Na2LiSb (P63/mmc) | r²SCAN | net spin moment 0.00 μB/atom
cadmium selenite (CdSeO3) (Pnma) | r²SCAN | net spin moment 0.00 μB/atom
CsSb4O6Cl (P6/mmm) | vdW-DF3-opt2 | net spin moment 0.00 μB/atom
1T-TiTe2 (P-3m1) | r2SCAN+rVV10 | net spin moment 0.00 μB/atom